DFT results

| crystal | symmetry | case | theory | remark | result |
|---|---|---|---|---|---|
| CoNiSi₂(001) surface | #4 | 13.3 Å thick layer | vdW-DF2 | doubtful: it includes the strain energy of another functional's geometry | surface energy 0.59 J/m2 |
| inverse Heusler Mn₂FeGa | #216 | - | DFT (PBEsol) | doubtful | bulk modulus 186 GPa |